Computed values

Task: estimate the DFT (r2SCAN) result for orthorhombic BaF2 in Pnma.
Answer: unit cell volume (Z = 4) 214.5 Å³

Task: estimate the DFT (r2SCAN) result for CaZrSiGeO7 in P1, no. 1.
Answer: volume of the unit cell (11 atoms) 143.2 Å³

Q: What does PET-OMat-S (machine-learned potential) give for VPd5 in Cmmm?
A: The volume of the conventional unit cell (Z = 2) is 178.5 Å³.

Q: What does DFT-PBEsol give for W4GeSi7 in P4mm, no. 99?
A: The unit-cell volume is 162.6 Å³, the number of formula units Z is 1 and the volume per atom is 13.55 Å³.

Task: estimate the DFT-PBEsol result for RbCdBiF6 in P312, no. 149.
Answer: unit cell volume 186.2 Å³ and number of atoms in the cell 9

Q: What does SevenNet-l3i5 (machine-learned potential) give for Pb3HgTe4 in P-43m?
A: The unit cell volume (8 atoms) is 366.8 Å³ and the volume per atom is 45.84 Å³.

Q: What does hybrid DFT (HSE06) give for Ga2Sb4N3P3 in P3m1?
A: The volume of the conventional unit cell (12 atoms) is 245.0 Å³.

Q: What does optPBE-vdW give for NdPdGa6 in P4/mmm?
A: The cell volume V is 157.2 Å³ and the number of formula units Z is 1.